Formula; System; Method; r²SCAN adhesion energy per unit area on aluminum (001) [J m-2]; Adhesion-to-cohesion ratio for contact with aluminum (001) at the r²SCAN level; r2SCAN interface energy with Al(001) [J m-2]
double perovskite Sr2YSbO6; partner: Al(001), face: (0 1 0); r²SCAN; 1.78; 0.83; 0.68